Ti4C2Te3Se (Amm2, #38) | rev-vdW-DF2 | unit-cell volume 436.5 Å³ | number of atoms in the cell 20 | volume per atom 21.82 Å³
ZrTi4Ir (C2/m, #12) | DFT-r2SCAN | unit-cell volume 207.2 Å³ | number of formula units Z 2
Ca4AgPSe2 (Cmmm) | DFT-r2SCAN | unit cell volume 429.9 Å³ | number of atoms in the cell 16
Ba2SrCa7Mg2 (I4mm, #107) | MACE-MPA-0 (machine-learned potential) | cell volume V 1025 Å³ | number of formula units Z 2
PdAg (Pm-3m, #221) | PET-OMAD-S (machine-learned potential) | unit-cell volume (Z = 1) 31.22 Å³
ZnAlPSe (Pmn21, #31) | DFT-r2SCAN | unit-cell volume 172.2 Å³ | number of atoms in the cell 8
K2Ag4BiAs (Pmm2, #25) | optPBE-vdW | unit cell volume (8 atoms) 227.8 Å³
YSbO2S (P3m1, #156) | DFT-HSE06 | unit cell volume 83.51 Å³ | number of formula units Z 1